Crystal  Space group  Functional  Result
Sc<sub>6</sub>Cu<sub>2</sub>Zn  No. 71  DFT-r2SCAN  energy width ΔE of the hyperbolic window 0.00 eV; average interband contribution to Im(ε) in the 800–2500 nm range 44
Ba2CaSnTe4  P2/m  r2SCAN+rVV10 shifted to the HSE06 gap  computed absorption edge offset above E<sub>g</sub> 0.43 eV; direct-transition absorption onset at α = 10 × 10⁴ cm⁻¹ 2.77 eV; optical absorption coefficient for vertical transitions at a wavelength of 589 nm 0.00 per μm; limiting efficiency of a 0.5-micrometre-thick solar cell based on the direct absorption spectrum 11.0 %
Pd<sub>5</sub>Pt<sub>2</sub>Zn  No. 55  DFT-r2SCAN  Pd-4d N(E<sub>F</sub>) per eV per Pd atom 1.21; Pt-5d N(E<sub>F</sub>) per eV per Pt atom 1.44; Zn-3d N(E<sub>F</sub>) per eV per Zn atom 0.010
Sr<sub>4</sub>BiSbO  No. 107  r2SCAN+rVV10  ab-plane effective electron mass 0.20 mₑ; electron effective mass along c 0.92 mₑ